{"compound": "Cr-Pd-Pt compound CrPd8Pt2", "space_group": "C2/m", "method": "DFT-r2SCAN", "Cr spin moment magnitude (with SOC) [Bohr magnetons]": 3.21, "Pd spin moment magnitude (with SOC) [Bohr magnetons]": 0.13, "Pt spin moment magnitude (with SOC) [Bohr magnetons]": 0.20, "total spin moment M_spin with spin–orbit coupling (SOC) [μB per formula unit]": 2.03}
{"compound": "zirconia", "space_group": "P42/nmc", "method": "DFT-r2SCAN", "effective mass of electrons [m0]": 0.89}
{"compound": "nickel tantalum sulfide (NiTa3S6)", "space_group": "P6322", "experiment": "band gap 0 eV (metallic, no gap)", "method": "DFT-HSE06", "computed band gap [eV]": 0.00}
{"compound": "BaVMo2O8", "space_group": "P-3m1", "method": "r2SCAN + spin-orbit coupling", "spin magnetization [T]": 0.17}
{"compound": "Sr-Pd-Bi compound SrPd2Bi2", "space_group": "P4/nmm", "system": "(101) facet, PdBi-terminated, with PdBi and Sr beneath", "method": "r2SCAN+rVV10", "work function Φ [eV]": 4.36}
{"compound": "ScGeTaO6", "space_group": "P42nm", "method": "DFT-r2SCAN", "average Sc vibrational frequency ω_av [1/cm]": 283, "average Ge vibrational frequency ω_av [1/cm]": 267, "average Ta vibrational frequency ω_av [1/cm]": 176, "average O vibrational frequency ω_av [1/cm]": 470}
{"compound": "C12H8Br2N2O2Os", "space_group": "Pc", "method": "r2SCAN+rVV10", "N 2p electron count per atom (filled states)": 3.4, "VBM-referenced center of mass of the occupied N 2p partial DOS [eV]": -5.57, "H 1s electron count per atom (filled states)": 0.7, "VBM-referenced center of mass of the occupied H 1s partial DOS [eV]": -6.33, "Os 5d electron count per atom (filled states)": 6.5, "VBM-referenced center of mass of the occupied Os 5d partial DOS [eV]": -2.89}
{"compound": "defect chalcopyrite HgIn2Te4", "method": "AMSET without the carriers' screening of phonons (r2SCAN's bands fitted to HSE06's, with spin-orbit coupling)", "AMSET electron drift mobility at T = 600 K [cm²/Vs]": 221, "Seebeck coefficient calculated with AMSET at 600 K and an electron concentration of 10¹⁹ cm⁻³ [μV/K]": -153, "AMSET electron mobility along the second-best axis at 600 K [cm²/Vs]": 245, "polar optical phonon scattering rate of electrons in the pure crystal at 600 K [per ps]": 56.5, "fraction of electron scattering due to polar phonons in the pure crystal at 600 K [%]": 95, "AMSET n-type conductivity at 600 K for n = 10¹⁹ cm⁻³ [S/cm]": 244}
{"compound": "Hf-Au compound HfAu", "space_group": "P4/nmm", "method": "DFT-r2SCAN", "number of electrons per f.u. not assigned to any atom": 0.05}
{"compound": "Na2MgSiO4", "space_group": "Pc", "system": "(100) surface", "method": "DFT-r2SCAN", "remark": "may be polar", "surface energy γ [J m-2]": 1.09}
{"compound": "hafnium copper silicide (Hf3CuSi3)", "space_group": "C2/m", "method": "Meep, on r2SCAN", "extinction ratio of the wire-grid polariser at a wavelength of 365 nm [dB]": 34.5, "wire-grid polarizer transmittance at 365 nm [%]": 64}
{"compound": "Ag-Ga-Al compound AgGaAl4", "space_group": "P21/m", "method": "DFT-r2SCAN", "imaginary dielectric function ε_2 (interband only) at 0.5 eV": 207, "imaginary dielectric function ε_2 (interband only) at 0.75 eV": 135, "imaginary dielectric function ε_2 (interband only) at 1 eV": 75, "imaginary dielectric function ε_2 (interband only) at 1.25 eV": 55, "imaginary dielectric function ε_2 (interband only) at 1.5 eV": 40, "imaginary dielectric function ε_2 (interband only) at 2 eV": 25}
{"compound": "Sr-Au-Zn-Ga compound SrAuZn2Ga", "space_group": "I4mm", "system": "neutral Zn-site vacancy, 25-atom supercell", "method": "DFT-HSE06", "density of states within about 0.4 eV of the Fermi energy [states/eV per atom]": 0.405}
{"compound": "Ca2Ag3Sn", "space_group": "R-3m", "method": "DFT-r2SCAN", "phonon-limited basal-plane resistivity at room temperature [μΩ cm]": 27.95, "phonon resistivity ρ_ph parallel to c at room temperature [μΩ cm]": 16.20, "electron-phonon coupling parameter": 0.401, "mean free path of electrons at room temperature [nm]": 7.667}
{"compound": "Ca2Ge3Ni4Sb", "space_group": "P-4m2", "method": "DFT-r2SCAN", "volume [Å^3/atom]": 17.0}
{"compound": "O3-NaO2Rh", "space_group": "R-3m", "system": "Na-site vacancy, optimal growth conditions for forming the defect", "method": "r2SCAN with HSE06 band edges", "remark": "further charges may be stable", "defect formation energy with E_F halfway between the VBM and CBM [eV]": -0.08}